DFT results

Formula & Symmetry & Functional & Result \\
\hline
AgAu$_{2}$Te$_{4}$ & I4$_{1}$/a & r2SCAN+rVV10 & Im ε$_{inter}$ at ħω = 0.5 eV 26; Im ε$_{inter}$ at ħω = 0.75 eV 24; Im ε$_{inter}$ at ħω = 1 eV 25; Im ε$_{inter}$ at ħω = 1.25 eV 25; Im ε$_{inter}$ at ħω = 1.5 eV 24; Im ε$_{inter}$ at ħω = 2 eV 21 \\
ZnMn$_{4}$S$_{8}$ & F-43m & DFT (r2SCAN) & Im ε$_{inter}$ at ħω = 0.5 eV 34; Im ε$_{inter}$ at ħω = 0.75 eV 15; Im ε$_{inter}$ at ħω = 1 eV 8.3; Im ε$_{inter}$ at ħω = 1.25 eV 4.8; Im ε$_{inter}$ at ħω = 1.5 eV 7.3; Im ε$_{inter}$ at ħω = 2 eV 7.9 \\
RaRh4O8 & R-3m & DFT (r2SCAN) & Im ε$_{inter}$ at ħω = 0.5 eV 3.5; Im ε$_{inter}$ at ħω = 0.75 eV 2.5; Im ε$_{inter}$ at ħω = 1 eV 2.3; Im ε$_{inter}$ at ħω = 1.25 eV 1.9; Im ε$_{inter}$ at ħω = 1.5 eV 1.4; Im ε$_{inter}$ at ħω = 2 eV 0.37 \\
La$_{2}$RhCu$_{4}$Ga$_{3}$ & P-4m2 & DFT (r2SCAN) & Im ε$_{inter}$ at ħω = 0.5 eV 88; Im ε$_{inter}$ at ħω = 0.75 eV 59; Im ε$_{inter}$ at ħω = 1 eV 33; Im ε$_{inter}$ at ħω = 1.25 eV 28; Im ε$_{inter}$ at ħω = 1.5 eV 21; Im ε$_{inter}$ at ħω = 2 eV 13 \\
SrNiCu$_{2}$ & R-3m & DFT (r2SCAN) & Im ε$_{inter}$ at ħω = 0.5 eV 32; Im ε$_{inter}$ at ħω = 0.75 eV 15; Im ε$_{inter}$ at ħω = 1 eV 18; Im ε$_{inter}$ at ħω = 1.25 eV 16; Im ε$_{inter}$ at ħω = 1.5 eV 14; Im ε$_{inter}$ at ħω = 2 eV 13 \\
YbAgSb & Pnma & DFT (r2SCAN) & Im ε$_{inter}$ at ħω = 0.5 eV 14; Im ε$_{inter}$ at ħω = 0.75 eV 16; Im ε$_{inter}$ at ħω = 1 eV 11; Im ε$_{inter}$ at ħω = 1.25 eV 7.8; Im ε$_{inter}$ at ħω = 1.5 eV 7.4; Im ε$_{inter}$ at ħω = 2 eV 10 \\
La2Pt4Ga3Bi & P-4m2 & DFT (r2SCAN) & Im ε$_{inter}$ at ħω = 0.5 eV 69; Im ε$_{inter}$ at ħω = 0.75 eV 58; Im ε$_{inter}$ at ħω = 1 eV 37; Im ε$_{inter}$ at ħω = 1.25 eV 28; Im ε$_{inter}$ at ħω = 1.5 eV 23; Im ε$_{inter}$ at ħω = 2 eV 13 \\
Sr$_{2}$Pd$_{3}$In$_{6}$ & P-62m & DFT (r2SCAN) & Im ε$_{inter}$ at ħω = 3 eV 6.7; Im ε$_{inter}$ at ħω = 5 eV 4.1 \\
NiAu$_{6}$Zn & P4/mmm & DFT (r2SCAN) & Im ε$_{inter}$ at ħω = 0.5 eV 73; Im ε$_{inter}$ at ħω = 0.75 eV 37; Im ε$_{inter}$ at ħω = 1 eV 27; Im ε$_{inter}$ at ħω = 1.25 eV 21; Im ε$_{inter}$ at ħω = 1.5 eV 17; Im ε$_{inter}$ at ħω = 2 eV 11 \\
Y$_{3}$Ni$_{2}$PdIn$_{3}$ & P-62m & DFT (r2SCAN) & Im ε$_{inter}$ at ħω = 0.5 eV 31; Im ε$_{inter}$ at ħω = 0.75 eV 33; Im ε$_{inter}$ at ħω = 1 eV 31; Im ε$_{inter}$ at ħω = 1.25 eV 21; Im ε$_{inter}$ at ħω = 1.5 eV 16; Im ε$_{inter}$ at ħω = 2 eV 17 \\
Sr2CaGa2Ge2 & Immm & DFT (r2SCAN) & Im ε$_{inter}$ at ħω = 3 eV 13; Im ε$_{inter}$ at ħω = 5 eV 6.2 \\
ZnIn$_{2}$Sn & P4/mmm & DFT (r2SCAN) & Im ε$_{inter}$ at ħω = 3 eV 5.4; Im ε$_{inter}$ at ħω = 5 eV 1.1 \\
Y$_{3}$RuIr$_{2}$ & P-3m1 & DFT (r2SCAN) & Im ε$_{inter}$ at ħω = 0.5 eV 42; Im ε$_{inter}$ at ħω = 0.75 eV 56; Im ε$_{inter}$ at ħω = 1 eV 40; Im ε$_{inter}$ at ħω = 1.25 eV 23; Im ε$_{inter}$ at ħω = 1.5 eV 15; Im ε$_{inter}$ at ħω = 2 eV 8.5 \\
Ru$_{2}$IrGa$_{4}$ & I4/mmm & DFT (r2SCAN) & Im ε$_{inter}$ at ħω = 0.5 eV 21; Im ε$_{inter}$ at ħω = 0.75 eV 17; Im ε$_{inter}$ at ħω = 1 eV 21; Im ε$_{inter}$ at ħω = 1.25 eV 23; Im ε$_{inter}$ at ħω = 1.5 eV 26; Im ε$_{inter}$ at ħω = 2 eV 30 \\
SrNiZn$_{2}$Ga & Imm2 & DFT (r2SCAN) & Im ε$_{inter}$ at ħω = 0.5 eV 52; Im ε$_{inter}$ at ħω = 0.75 eV 44; Im ε$_{inter}$ at ħω = 1 eV 29; Im ε$_{inter}$ at ħω = 1.25 eV 23; Im ε$_{inter}$ at ħω = 1.5 eV 16; Im ε$_{inter}$ at ħω = 2 eV 15 \\
LaYAg$_{4}$ & Cmmm & DFT (r2SCAN) & Im ε$_{inter}$ at ħω = 0.5 eV 23; Im ε$_{inter}$ at ħω = 0.75 eV 19; Im ε$_{inter}$ at ħω = 1 eV 22; Im ε$_{inter}$ at ħω = 1.25 eV 23; Im ε$_{inter}$ at ħω = 1.5 eV 22; Im ε$_{inter}$ at ħω = 2 eV 20 \\
ScPd$_{8}$Al$_{2}$ & Immm & DFT (r2SCAN) & Im ε$_{inter}$ at ħω = 0.5 eV 59; Im ε$_{inter}$ at ħω = 0.75 eV 44; Im ε$_{inter}$ at ħω = 1 eV 36; Im ε$_{inter}$ at ħω = 1.25 eV 27; Im ε$_{inter}$ at ħω = 1.5 eV 25; Im ε$_{inter}$ at ħω = 2 eV 20 \\
Nb12In3Si & Pmmm & DFT (r2SCAN) & Im ε$_{inter}$ at ħω = 3 eV 21; Im ε$_{inter}$ at ħω = 5 eV 10 \\
Ta$_{8}$W & I4/mmm & DFT (r2SCAN) & Im ε$_{inter}$ at ħω = 0.5 eV 90; Im ε$_{inter}$ at ħω = 0.75 eV 28; Im ε$_{inter}$ at ħω = 1 eV 13; Im ε$_{inter}$ at ħω = 1.25 eV 8.3; Im ε$_{inter}$ at ħω = 1.5 eV 8.0; Im ε$_{inter}$ at ħω = 2 eV 9.3 \\
La6MgAg5 & Immm & DFT (r2SCAN) & Im ε$_{inter}$ at ħω = 0.5 eV 56; Im ε$_{inter}$ at ħω = 0.75 eV 34; Im ε$_{inter}$ at ħω = 1 eV 25; Im ε$_{inter}$ at ħω = 1.25 eV 23; Im ε$_{inter}$ at ħω = 1.5 eV 18; Im ε$_{inter}$ at ħω = 2 eV 12 \\
Ta4SiC2 & Cmcm & DFT (r2SCAN) & Im ε$_{inter}$ at ħω = 3 eV 15; Im ε$_{inter}$ at ħω = 5 eV 12 \\
Mg$_{2}$Rh$_{5}$GeB$_{2}$ & P4/mbm & DFT (r2SCAN) & Im ε$_{inter}$ at ħω = 3 eV 13; Im ε$_{inter}$ at ħω = 5 eV 6.9 \\
Ba$_{3}$GaSb$_{2}$O$_{9}$ & P-3m1 & DFT (r2SCAN) & Im ε$_{inter}$ at ħω = 0.5 eV 0.00; Im ε$_{inter}$ at ħω = 0.75 eV 0.00; Im ε$_{inter}$ at ħω = 1 eV 0.01; Im ε$_{inter}$ at ħω = 1.25 eV 5.8; Im ε$_{inter}$ at ħω = 1.5 eV 2.7; Im ε$_{inter}$ at ħω = 2 eV 0.80 \\
Sc$_{3}$AuAl$_{3}$Sn$_{2}$ & P-62m & DFT (r2SCAN) & Im ε$_{inter}$ at ħω = 0.5 eV 27; Im ε$_{inter}$ at ħω = 0.75 eV 20; Im ε$_{inter}$ at ħω = 1 eV 25; Im ε$_{inter}$ at ħω = 1.25 eV 26; Im ε$_{inter}$ at ħω = 1.5 eV 27; Im ε$_{inter}$ at ħω = 2 eV 20 \\
La$_{2}$Pd$_{3}$PtAl$_{4}$ & P-4m2 & DFT (r2SCAN) & Im ε$_{inter}$ at ħω = 0.5 eV 95; Im ε$_{inter}$ at ħω = 0.75 eV 52; Im ε$_{inter}$ at ħω = 1 eV 32; Im ε$_{inter}$ at ħω = 1.25 eV 24; Im ε$_{inter}$ at ħω = 1.5 eV 17; Im ε$_{inter}$ at ħω = 2 eV 13 \\
Sc5S6 & C2/m & DFT (r2SCAN) & Im ε$_{inter}$ at ħω = 0.5 eV 4.7; Im ε$_{inter}$ at ħω = 0.75 eV 23; Im ε$_{inter}$ at ħω = 1 eV 8.0; Im ε$_{inter}$ at ħω = 1.25 eV 3.4; Im ε$_{inter}$ at ħω = 1.5 eV 2.0; Im ε$_{inter}$ at ħω = 2 eV 1.1 \\
IrCu4Zn5 & P4/mmm & DFT (r2SCAN) & Im ε$_{inter}$ at ħω = 3 eV 7.7; Im ε$_{inter}$ at ħω = 5 eV 7.4 \\
Zr$_{2}$TiInN & P4/mmm & DFT (r2SCAN) & Im ε$_{inter}$ at ħω = 3 eV 15; Im ε$_{inter}$ at ħω = 5 eV 7.5 \\
RuRh$_{4}$Pd & P4/mmm & DFT (r2SCAN) & Im ε$_{inter}$ at ħω = 3 eV 16; Im ε$_{inter}$ at ħω = 5 eV 3.8 \\
Sc$_{2}$Au$_{4}$Al$_{3}$ & Cmce & DFT (r2SCAN) & Im ε$_{inter}$ at ħω = 3 eV 13; Im ε$_{inter}$ at ħω = 5 eV 7.9 \\
ZnRh5Ca2B2 & P4/mbm, #127 & DFT (r2SCAN) & Im ε$_{inter}$ at ħω = 0.5 eV 58; Im ε$_{inter}$ at ħω = 0.75 eV 41; Im ε$_{inter}$ at ħω = 1 eV 23; Im ε$_{inter}$ at ħω = 1.25 eV 22; Im ε$_{inter}$ at ħω = 1.5 eV 19; Im ε$_{inter}$ at ħω = 2 eV 15 \\
BaCu$_{6}$Al$_{12}$ & R-3m & DFT (r2SCAN) & Im ε$_{inter}$ at ħω = 0.5 eV 70; Im ε$_{inter}$ at ħω = 0.75 eV 69; Im ε$_{inter}$ at ħω = 1 eV 67; Im ε$_{inter}$ at ħω = 1.25 eV 52; Im ε$_{inter}$ at ħω = 1.5 eV 45; Im ε$_{inter}$ at ħω = 2 eV 33 \\